DFT results

Q: What does DFT-HSE06 give for RhPt₂Al₃ (P4/mmm)?
A: The calculated Eg is 0.0 eV.

Task: estimate the DFT-HSE06 result for LiTlFe₂Cl₈ (C2/m).
Answer: calculated Eg 3.2 eV

Q: What does DFT-HSE06 give for BiMg₂O₂(AsO₄) (Cmcm)?
A: The calculated Eg is 4.8 eV.

Q: What does MS2 give for α-GeSe?
A: The calculated Eg is 0.8 eV.
In the lab, it shows a band gap of 1.16 eV (orthorhombic).

Q: What does DFT-r2SCAN give for Li₂CaPbBr₆ (R3)?
A: The calculated Eg is 4.1 eV.

Task: estimate the DFT-HSE06 result for Y₂ScN₃ (C2/c).
Answer: calculated Eg 1.0 eV

Q: What does DFT-PBEsol give for TlMgGaCl₆ (P312)?
A: The calculated Eg is 3.1 eV.

Task: estimate the DFT-r2SCAN result for Ba₂Mg₂As₂O (C2/m).
Answer: calculated Eg 1.6 eV

Q: What does r²SCAN+D3(BJ) give for ordered Cd₁.₅Zn₁.₅OTe₂ (Cm)?
A: The calculated Eg is 0.0 eV.

Q: What does DFT-HSE06 give for LiBaYTe3 (Cmcm)?
A: The calculated Eg is 1.6 eV.

Q: What does WC give for Li₂Se₂SbPS₂ (Pm) (in the Li₂Se₂AsPS₂ lattice)?
A: The calculated Eg is 0.0 eV.

Task: estimate the DFT-PBEsol result for tysonite-type BiF₃.
Answer: calculated Eg 5.3 eV

Q: What does r²SCAN+D3(BJ) give for W₃S₅Te (Cm)?
A: The calculated Eg is 1.0 eV.

Task: estimate the DFT-HSE06 result for Na₃AlSb₂ (Ibam).
Answer: calculated Eg 1.2 eV

Task: estimate the rSCAN result for Li₂AuI (Fm3̄m).
Answer: calculated Eg 0.5 eV

Task: estimate the DFT-HSE06 result for RbBrF6 (R-3m).
Answer: calculated Eg 5.4 eV